At the r2SCAN level, TaNbN (P3m1) shows a unit-cell volume of 40.51 Å³, a number of formula units Z of 1 and a volume per atom of 13.50 Å³. According to PET-OMat-S (machine-learned potential), SnGe2Si5 (Amm2) has a unit-cell volume of 366.1 Å³ and a number of formula units Z of 2. At the r2SCAN level, Al$_4$ZnY (Cmcm, No. 63) shows a unit-cell volume of 438.2 Å³ and a number of atoms in the cell of 24. At the r2SCAN level, Ta8Re4Au3 (I4/mmm) shows a unit-cell volume of 505.2 Å³ and a number of atoms in the cell of 30. According to r2SCAN, Mo$_2$LiN$_3$ (P6$_3$/mmc, No. 194) has a unit-cell volume (12 atoms) of 114.8 Å³. According to vdW-DF2, CaH$_2$F$_4$ (Fddd, No. 70) has a unit-cell volume (Z = 8) of 629.7 Å³ and a volume per atom of 11.24 Å³. At the r2SCAN level, BaCuGe (P-6m2) shows a unit-cell volume (Z = 1) of 77.91 Å³ and a volume per atom of 25.97 Å³. According to MACE-MPA-0 (machine-learned potential), LaCd$_5$Sr$_4$ (P4/mmm, No. 123) has a unit-cell volume of 330.9 Å³ and a number of atoms in the cell of 10. According to GAM, VN (I41md) has a unit-cell volume (Z = 4) of 68.97 Å³. According to r2SCAN, Al$_4$Si (R$\bar{3}$m, No. 166) has a unit-cell volume (hexagonal axes, Z = 3) of 232.1 Å³. At the SevenNet-0 (machine-learned potential) level, Pd3Bi2S2 (C2/m) shows a unit-cell volume of 603.1 Å³ and a number of atoms in the cell of 28. At the r2SCAN level, BiPd$_6$Ca$_2$ (C2/m, No. 12) shows a unit-cell volume of 354.4 Å³, a number of atoms in the cell of 18 and a volume per atom of 19.69 Å³. According to r2SCAN, Au$_3$PdBa$_2$Ge$_4$ (P$\bar{4}$m2, No. 115) has a unit-cell volume (10 atoms) of 223.7 Å³ and a volume per atom of 22.37 Å³. According to SevenNet-l3i5+D3(BJ) (machine-learned potential), YKF$_2$I$_2$ (R3m, No. 160) has a unit-cell volume (hexagonal axes, Z = 3) of 490.7 Å³. At the MACE-MPA-0+D3(BJ) (machine-learned potential) level, CaSrHf2O6 (P4/mmm) shows a unit-cell volume of 137.9 Å³ and a number of atoms in the cell of 10. At the r2SCAN level, ZnAuLaP$_2$ (P3m1, No. 156) shows a unit-cell volume of 104.2 Å³ and a number of formula units Z of 1.